Simulation summary

With r2SCAN meta-GGA, we obtain for the (110) facet of Ta2Nb2CrN5 (#107) (4.3 Å film) (remark: not the ground state) an electron work function of 3.01 eV.
Calculations on Ru3Au5 (#59) with r2SCAN meta-GGA yield a volume of 16.1 Å3/atom.
With TM, we obtain for Cu3AsSe4 (#38) (remark: doubtful: it includes the strain energy of another functional's geometry) an energy relative to the ordered I-42m structure of 52.18 meV/atom.
With HSE06 hybrid DFT, we obtain for an O vacancy in non-crystalline Zr2Al2O7 (mean over sites) (remark: this method failed its lab check; a learned potential made the glass) a double acceptor level (1-/2-) above Ev of 4.82 eV, a double acceptor level (1-/2-) below Ec of 0.45 eV, a transition level (2+/0) above Ev of 4.02 eV, a transition level (2+/0) below Ec of 1.25 eV, a transition level (0/2-) above Ev of 4.79 eV and a transition level (0/2-) below Ec of 0.48 eV.
Calculations on Ta6FeRu5 (Immm) with r2SCAN meta-GGA yield a 5d orbital population per Ta atom (occupied states) of 3.8, an occupied Ta 5d band centre relative to EF of -3.49 eV, a 3d orbital population per Fe atom (occupied states) of 6.8, an occupied Fe 3d band centre relative to EF of -2.61 eV, a 4d orbital population per Ru atom (occupied states) of 7.3 and an occupied Ru 4d band centre relative to EF of -3.68 eV.
With r2SCAN with spin–orbit coupling, we obtain for MgCdSi2P4 (#82) an undoped Seebeck coefficient at 900 K in the density-of-states scattering model of -933 μV/K.
Calculations on Li2Ba2SbP (#187) with r2SCAN+rVV10 shifted to the HSE06 gap yield a n⊥c (λ = 589 nm) of 3.89 and a c-axis refractive index at 589 nm of 3.61.
Calculations on PdIn31Sb32 (#215) with r2SCAN+rVV10 yield a density of 5.71 g/cm3, an energy above the lowest-energy combination of other phases of 28 meV/atom, a cohesive energy of 2.93 eV atom⁻¹ and a D(EF) of 0.21 per eV per atom.
With DFT (PBEsol), we obtain for ZrTaIr2 (P4/mmm) a N(E) within ~0.2 eV of EF of 0.801 states/eV per atom, a mean Fermi speed of 4.168 10⁵ m/s, a shear modulus (VRH average) of 77.94 GPa, a polycrystalline Young's modulus (Hill) of 210.6 GPa, an elastic stiffness coefficient c11 of 317.2 GPa and an elastic stiffness coefficient c12 of 165.4 GPa.
Calculations on electrons in CuGa2AsS2 (I-4m2) with HSE06 with spin–orbit coupling yield a peak thermoelectric power factor per relaxation time at 900 K for a thermopower magnitude of 100 μV/K or more of 8.6 ×10¹⁰ W/(m K² s).
With r2SCAN+U, we obtain for Mn2NbV3O12 (#12) a ΔE_hull of 18 meV/atom and a density of 4.34 g/cm3.
With r2SCAN with HSE06 band edges, we obtain for F on S's site in AgZn2InS4 (I-42m) (in the growth that favours it most) a defect formation energy of the +1 charge state for EF at the valence band edge of 0.07 eV and a defect formation energy of the -1 charge state for EF at the valence band edge of 3.28 eV.
With r2SCAN meta-GGA, we obtain for Ba2NpNbO6 (C2/m) a DOS at the Fermi level (SOC included) of 0.17 per eV per atom.
Calculations on Ac2WN4 (#12) with HSE06 hybrid DFT yield a theoretical band gap of 2.64 eV.
With r2SCAN meta-GGA, we obtain for Hf2Ru5GaB2 (#127) a wavelength of the reflectance dip of 660 nm and a R at the reflectance dip of 43 %.
With DD-r2SCANH, we obtain for ordered Mg0.125Zn0.875O (#156) (+3% biaxial strain in the (0001) plane, other dimensions held) a theoretical direct band gap of 3.621 eV.
Calculations on YBiO4 (#14) with r2SCAN meta-GGA yield a maximum polar-mode LO frequency ωLO of 678 cm^-1.
With r2SCAN meta-GGA, we obtain for the (001) surface of Sr2Ni4InSb3 (P-4m2) (ending in half a plane of Sr over Sb) an electron work function of 2.34 eV.
Calculations on Ru4Ni2Pd3 (#71) with MACE-MPA-0 (machine-learned potential) yield a lowest zone-center optical phonon frequency (negative if imaginary) of 101.0 cm^-1.
With r2SCAN meta-GGA, we obtain for Cu2Ga2SeS3 (C2) an aa component of the lattice thermal conductivity tensor at 300 K (BTE with r2SCAN force constants) of 9.60 W m⁻¹ K⁻¹, a κph(300 K) parallel to b from the Peierls–Boltzmann equation at the r²SCAN level of 8.29 W m⁻¹ K⁻¹, a lattice thermal conductivity κL in the c direction at 300 K from the phonon BTE with the r2SCAN functional of 9.76 W m⁻¹ K⁻¹, a thermal-conductivity-weighted median phonon mean free path at 300 K from r2SCAN BTE calculations of 193.1 nm, a r2SCAN-BTE orientationally averaged lattice thermal conductivity at 300 K in the isotopically pure limit of 9.38 W m⁻¹ K⁻¹ and a proportion of heat-carrying phonon scattering due to four-phonon interactions in an r2SCAN BTE calculation at 300 K of 11.9 %.
Calculations on ordered ReSe0.5S1.5 (#2) with vdW-DF-cx yield a ΔEf of -0.58 eV atom⁻¹.
Calculations on PtZnGa (#129) with r2SCAN meta-GGA yield a 4p orbital population per Ga atom (occupied states) of 2.1 and an occupied Ga 4p band centre relative to EF of -4.16 eV.
With HSE06 hybrid DFT, we obtain for CrAu4 (I4/m) (remark: not the ground state) a lowest zone-center optical phonon frequency (negative if imaginary) of 70.78 cm^-1.
Calculations on ScRhIrSi2 (#119) with r2SCAN meta-GGA yield an electric field gradient (EFG) Vzz at scandium nuclei of -1.41 ×10²¹ V/m², an asymmetry parameter of the electric field gradient at Sc of 0.00, an abs(CQ) for Sc of 7.48 MHz, a max. NQR freq. (Sc) of 1.60 MHz and an asymmetry parameter of the electric field gradient at Rh of 0.00.